Calculated properties

ordered IrSb$_{1.5}$As$_{1.5}$ (#148), temperature: 300, grain: 50 by Boltzmann equation in PET-MAD, on a structure that the potential relaxed and DFT didn't -> average lattice thermal conductivity at 300 K for a grain size of 50 nm (BTE, machine-learning potential) 3.86 W m⁻¹ K⁻¹
HAsO$_3$ (#2) by r2SCAN+rVV10 -> mean atomic volume 10.7 Å3/atom
Ba2AlNbO6 (Fm-3m) by r2SCAN -> single-axis rms displacement u$_{rms}$ (Ba, 298 K) 0.066 Å, single-axis rms displacement u$_{rms}$ (Al, 298 K) 0.065 Å, single-axis rms displacement u$_{rms}$ (Nb, 298 K) 0.052 Å, single-axis rms displacement u$_{rms}$ (O, 298 K) 0.071 Å
H$_2$S (#57) by r2SCAN+rVV10 -> hole mass parallel to the c-axis 2.0 m_e, hole eff. mass (b direction) 2.8 m_e, hole effective mass along the a axis 3.7 m_e
Ni$_9$ZnO$_{10}$ (#2) by r2SCAN+U -> C$_{11}$ 344 GPa, C$_{12}$ 146 GPa, C$_{13}$ 142 GPa, C$_{22}$ 350 GPa, C$_{23}$ 134 GPa, C$_{33}$ 357 GPa
rhombohedral Ga$_2$O$_3$(0001)/hexagonal CdS(0001)A heterostructure by r2SCAN+rVV10 with HSE06 band edges -> valence-band offset (Ga$_2$O$_3$ minus CdS) -1.08 eV, conduction-band offset (Ga$_2$O$_3$ minus CdS) 1.37 eV
Pd$_5$MgP (#123) by r2SCAN -> imaginary part of the interband dielectric function at 0.5 eV 18, imaginary part of the interband dielectric function at 0.75 eV 39, imaginary part of the interband dielectric function at 1 eV 35, imaginary part of the interband dielectric function at 1.25 eV 36, imaginary part of the interband dielectric function at 1.5 eV 28, imaginary part of the interband dielectric function at 2 eV 25
Rh$_2$Ba$_2$Sb (#15) by r2SCAN+rVV10 -> DOS(E$_F$) 0.20 per eV per atom
Cs$_2$TeF$_7$ (#15) by r2SCAN -> b-axis electron effective mass 7.8 m_e, electron mass 11° off the a-axis 13 m_e, electron effective mass along a direction 11° from the reciprocal axis c* 26 m_e
AlAu$_2$CaSi (#119) by r2SCAN -> colour parameter L* 83, a* (CIELAB colour) -6, yellowness (b*) 10, chroma in the CIE L*a*b* colour space 12
Pnma SnS(100) on P63/mmc MoTe2(0001) by r2SCAN+rVV10 with HSE06 band edges -> valence-band offset (SnS minus MoTe$_2$) 0.364 eV, conduction-band offset (SnS minus MoTe$_2$) 0.384 eV
HfO$_2$(100) (polar orthorhombic hafnia structure)/Na(110) interface by r2SCAN+rVV10 with HSE06 band edges -> Schottky barrier to the conduction band 1.24 eV
Dy$_4$Na$_5$Si$_4$O$_{16}$F (#82) by HSE06 -> optical dielectric constant 2.88, refractive index 1.70, birefringence magnitude 0.012, normal-incidence reflectivity from ε$_∞$ 0.067, α$_e$ 33.0 Å³ per formula unit
Al$_5$Ni$_2$Pt$_2$Rh, (110)-cut slab, ≈8-Å-thick layer with the outermost Pt substituted by Co, indices in the ordered crystal's lattice basis by PBEsol -> net spin moment 0.07 Bohr magnetons per atom
Fe$_2$YO$_4$ (#2) by r2SCAN+U shifted to the HSE06 gap -> refractive index at 589 nm for light polarized at 30° to b 1.61, RI at 589 nm (vibration direction 42° from a) 2.22, RI at 589 nm (vibration direction 54° from a) 2.53
Pt$_3$Ni$_2$ (#213) by r2SCAN -> largest site-resolved magnetic moment 1.01 μ_B, magnetization 0.49 T, magnitude of the spin polarization at the Fermi level 43 %